Computed values

C<sub>13</sub>H<sub>10</sub>BrN<sub>3</sub>O (space group P-1) | r²SCAN+rVV10 | C 2p PDOS per atom integrated over occupied states: 2.7 | normalized first moment of the occupied C 2p projected density of states about the VBM: -5.09 eV | H 1s PDOS per atom integrated over occupied states: 0.7 | normalized first moment of the occupied H 1s projected density of states about the VBM: -5.98 eV | O 2p PDOS per atom integrated over occupied states: 4.7 | normalized first moment of the occupied O 2p projected density of states about the VBM: -3.73 eV